DFT results

[r2SCAN+rVV10] Na2TlPt3Ir3B7N7Te12 (P3): interlayer slip barrier per unit area = 0.50 meV Å⁻²
[optB86b-vdW] rhombohedral Si2Se3 (R-3): interlayer slip barrier per unit area = 1.15 meV Å⁻²
[r2SCAN+D4] As2TeS6 (C2/m): interlayer slip barrier per unit area = 1.78 meV Å⁻², sliding barrier ΔE_slide (larger value if there are two inequivalent gaps) = 1.78 meV Å⁻²
[r2SCAN+rVV10] InCrCl6 (C2): interlayer slip barrier per unit area = 0.98 meV Å⁻², sliding barrier ΔE_slide (larger value if there are two inequivalent gaps) = 0.98 meV Å⁻²